crystal & space group & system & method & E$_{ZPL}$ (hole capture, initial charge 0) [eV] & relaxation energy E$_{rel}$ (hole capture, initial charge 0) [eV] & average phonon energy ⟨ħω⟩ for hole trapping at a defect of charge 0 [meV] & lower bound on the HR factor for hole capture at charge 0 & ΔE$_b$ (classical, nonradiative hole capture, q = 0) [eV] & peak photon energy emitted if hole capture by the 0 charge state is radiative [eV] \\
\hline
monoclinic KLiYF$_5$ & P2$_1$/c & fluorine vacancy, 4e (0.04, 0.51, 0.82) & r2SCAN with HSE06 band edges & 7.37 & 1.78 & 38 & 46.3 & 4.39 & 5.59 \\